With PET-OMAD-S (machine-learned potential), we obtain for orthorhombic LiInSe₂ (#33) a volume of the unit cell (Z = 4) of 414.3 Å³ and a volume per atom of 25.89 Å³. With DFT-PBEsol, we obtain for beta-cristobalite-type GeO₂ (#122) a volume of the unit cell of 193.0 Å³ and a number of formula units Z of 4.